Calculated properties

Task: estimate the r²SCAN+rVV10 result for Li4Y3PuTe8 in R-3m.
Answer: calculated band gap with spin-orbit coupling 0.53 eV